Simulation summary

tetragonal RuPt3 in P4/mmm by DFT-PBEsol => unit cell volume 58.32 Å³, number of formula units Z 1